Computed values

formula  space group  functional  remark  net magnetic moment [μB per formula unit]
La3MnBr3  Pm-3m  GGA-PBEsol  not the ground state  3.06
Ni5(SeO3)4Br2  P-1  r2SCAN+U  -  0.00
Ca6Fe2O  Fm-3m  HSE  another spin order may be lower  5.08
Sr2CuO2Cl2  I4/mmm  revPBE+D3  -  0.00
Cs3PuO4(OH)2·3H2O  C2/c  r2SCAN+rVV10  the magnetic order is undecided  1.00
NiSeO4  Cmcm  r2SCAN+rVV10  not the ground state  2.00
phase Egg (AlSiO3(OH))  -  r2SCAN+rVV10  -  0.00
Rb2NaAlCl6  Fm-3m  r2SCAN+rVV10  -  0.00
K2Sb4S7  C2/c  r2SCAN+rVV10  -  0.00
Cr2Se2Br  Pnma  r²SCAN  -  7.0
Yb3Ni13B2  P6/mmm  r²SCAN  -  4.37
Co4ZrC4  P42/nmc  GGA-PBE  -  0.00
Sc5ZrN6  C2/m  r²SCAN  -  0.00
VFe2Co  F-43m  r²SCAN  -  5.75
Sr2GdMoO6  P21/c  r2SCAN+U  -  0.00
IrWO5  Amm2  GGA-PBE  -  0.00